We ran r2SCAN on Pt3NaB2 (P6/mmm, No. 191) and found that its unit cell volume (Z = 1) is 81.60 Å³ and its volume per atom is 13.60 Å³. When Nb2BiGe2Sb (P4mm, No. 99) is calculated with PBE, the unit cell volume (6 atoms) is 122.5 Å³.